Calculated properties

formula  symmetry  functional  volume of the conventional unit cell (hexagonal axes) [Å³]  number of formula units Z
Ga1 N2 Sc1  R-3m  PET-MAD-S 1.6 (machine-learned potential)  124.0  3